{"formula": "Fe4Zn3", "sg": "I4/mmm", "xc": "DFT (r2SCAN)", "average Fe Bader charge [e]": 0.05, "average Zn Bader charge [e]": -0.07}
{"formula": "N₂H₂₀B₁₂", "sg": "Fm-3", "xc": "r2SCAN+rVV10", "average N Bader charge [e]": -1.14, "average H Bader charge [e]": -0.18, "average B Bader charge [e]": 0.50}
{"formula": "Cs3GaAs2", "sg": "P21/c", "xc": "r2SCAN+rVV10", "average Cs Bader charge [e]": 0.71, "average Ga Bader charge [e]": 0.45, "average As Bader charge [e]": -1.28}
{"formula": "Rb₂VO₈P₂", "sg": "P2₁2₁2₁", "xc": "r2SCAN+U", "average Rb Bader charge [e]": 0.90, "average V Bader charge [e]": 2.15, "average P Bader charge [e]": 3.86, "average O Bader charge [e]": -1.46}
{"formula": "RhLa₂Ge₂", "sg": "C2/m", "xc": "DFT (r2SCAN)", "average La Bader charge [e]": 1.47, "average Rh Bader charge [e]": -1.08, "average Ge Bader charge [e]": -0.93}
{"formula": "In₃Pt₄CaSr₂", "sg": "P-4m2", "xc": "DFT (r2SCAN)", "average Sr Bader charge [e]": 1.45, "average Ca Bader charge [e]": 1.32, "average Pt Bader charge [e]": -1.35, "average In Bader charge [e]": 0.39}
{"formula": "Tm2Co2Al", "sg": "Immm", "xc": "DFT (r2SCAN)", "average Tm Bader charge [e]": 1.38, "average Co Bader charge [e]": -1.61, "average Al Bader charge [e]": 0.45}
{"formula": "Nb9O21(PO4)", "sg": "C2", "xc": "DFT (r2SCAN)", "average Nb Bader charge [e]": 2.91, "average P Bader charge [e]": 3.90, "average O Bader charge [e]": -1.20}
{"formula": "ZrCuNaTeSe₂", "sg": "Cmcm", "xc": "DFT (r2SCAN)", "average Na Bader charge [e]": 0.87, "average Cu Bader charge [e]": 0.21, "average Zr Bader charge [e]": 1.96, "average Te Bader charge [e]": -0.87, "average Se Bader charge [e]": -1.08}
{"formula": "Zr3Al", "sg": "Pm-3n", "xc": "DFT (r2SCAN)", "average Zr Bader charge [e]": 0.47, "average Al Bader charge [e]": -1.42}
{"formula": "IrNi₃Ca₂Si₄", "sg": "P-4m2", "xc": "DFT (r2SCAN)", "average Ca Bader charge [e]": 1.37, "average Ni Bader charge [e]": -0.67, "average Ir Bader charge [e]": -1.89, "average Si Bader charge [e]": 0.29}
{"formula": "Ho₃Si₃O₁₀F", "sg": "P2₁/c", "xc": "DFT (r2SCAN)", "average Ho Bader charge [e]": 2.30, "average Si Bader charge [e]": 3.32, "average O Bader charge [e]": -1.60, "average F Bader charge [e]": -0.81}
{"formula": "Sc₃P₂Te", "sg": "P-3m1", "xc": "DFT (r2SCAN)", "average Sc Bader charge [e]": 1.66, "average P Bader charge [e]": -1.86, "average Te Bader charge [e]": -1.26}
{"formula": "nickel fluorosilicate", "sg": "R-3", "xc": "r2SCAN+U", "average Ni Bader charge [e]": 1.57, "average Si Bader charge [e]": 3.42, "average F Bader charge [e]": -0.83}
{"formula": "Li₃SbSe₃", "sg": "R3c", "xc": "DFT (r2SCAN)", "average Li Bader charge [e]": 0.89, "average Sb Bader charge [e]": 0.91, "average Se Bader charge [e]": -1.19}
{"formula": "NbNaKF₆", "sg": "C2/c", "xc": "DFT (r2SCAN)", "average K Bader charge [e]": 0.92, "average Na Bader charge [e]": 0.91, "average Nb Bader charge [e]": 2.71, "average F Bader charge [e]": -0.76}
{"formula": "ZrAg₂F₆", "sg": "C2/c", "xc": "DFT (r2SCAN)", "average Ag Bader charge [e]": 0.82, "average Zr Bader charge [e]": 2.88, "average F Bader charge [e]": -0.75}
{"formula": "Ga₂Mo₅Ti", "sg": "P-4m2", "xc": "DFT (r2SCAN)", "average Ti Bader charge [e]": 1.22, "average Mo Bader charge [e]": -0.06, "average Ga Bader charge [e]": -0.46}
{"formula": "ZrSc₃C₂Sb₂", "sg": "P3m1", "xc": "DFT (r2SCAN)", "average Sc Bader charge [e]": 1.63, "average Zr Bader charge [e]": 1.69, "average C Bader charge [e]": -2.24, "average Sb Bader charge [e]": -1.06}
{"formula": "RbPbNpCl6", "sg": "P-31c", "xc": "r2SCAN+U", "average Rb Bader charge [e]": 0.90, "average Pb Bader charge [e]": 1.35, "average Np Bader charge [e]": 2.11, "average Cl Bader charge [e]": -0.73}
{"formula": "HgRb₄As₂", "sg": "R-3m", "xc": "r2SCAN+rVV10", "average Rb Bader charge [e]": 0.73, "average Hg Bader charge [e]": -0.39, "average As Bader charge [e]": -1.27}
{"formula": "Pd₂RhMgB", "sg": "P4/mmm", "xc": "DFT (r2SCAN)", "average Mg Bader charge [e]": 1.62, "average Rh Bader charge [e]": -0.63, "average Pd Bader charge [e]": -0.54, "average B Bader charge [e]": 0.09}
{"formula": "FeRhIrPd", "sg": "P4mm", "xc": "DFT (r2SCAN)", "average Fe Bader charge [e]": 0.71, "average Rh Bader charge [e]": 0.06, "average Ir Bader charge [e]": -0.43, "average Pd Bader charge [e]": -0.34}
{"formula": "RhNi₃Ca₂", "sg": "R-3m", "xc": "DFT (r2SCAN)", "average Ca Bader charge [e]": 1.28, "average Ni Bader charge [e]": -0.51, "average Rh Bader charge [e]": -1.03}
{"formula": "NpRb₃F₇", "sg": "Cm", "xc": "r2SCAN+U", "average Rb Bader charge [e]": 0.91, "average Np Bader charge [e]": 2.81, "average F Bader charge [e]": -0.79}
{"formula": "AuAg₃Te₂", "sg": "P-1", "xc": "r2SCAN+rVV10", "average Ag Bader charge [e]": 0.20, "average Au Bader charge [e]": -0.30, "average Te Bader charge [e]": -0.15}
{"formula": "Pt₃Pd₄Mg₂", "sg": "C2/m", "xc": "DFT (r2SCAN)", "average Mg Bader charge [e]": 1.63, "average Pd Bader charge [e]": -0.35, "average Pt Bader charge [e]": -0.63}
{"formula": "Cr₂Ce₃N₆", "sg": "I4/mmm", "xc": "DFT (r2SCAN)", "average Ce Bader charge [e]": 1.99, "average Cr Bader charge [e]": 1.56, "average N Bader charge [e]": -1.51}
{"formula": "Na₂Nb₄O₁₉Se₄", "sg": "P-1", "xc": "DFT (r2SCAN)", "average Na Bader charge [e]": 0.91, "average Nb Bader charge [e]": 2.91, "average Se Bader charge [e]": 2.14, "average O Bader charge [e]": -1.16}
{"formula": "C2H2CdClN3", "sg": "C2/c", "xc": "r2SCAN+rVV10", "average Cd Bader charge [e]": 1.27, "average C Bader charge [e]": 0.46, "average N Bader charge [e]": -0.59, "average H Bader charge [e]": 0.13, "average Cl Bader charge [e]": -0.67}
{"formula": "Ta₂SrBaO₇", "sg": "Immm", "xc": "DFT (r2SCAN)", "average Ba Bader charge [e]": 1.65, "average Sr Bader charge [e]": 1.63, "average Ta Bader charge [e]": 3.01, "average O Bader charge [e]": -1.33}
{"formula": "HfMgSc₄", "sg": "P4/mmm", "xc": "DFT (r2SCAN)", "average Sc Bader charge [e]": 0.55, "average Mg Bader charge [e]": -0.77, "average Hf Bader charge [e]": -1.45}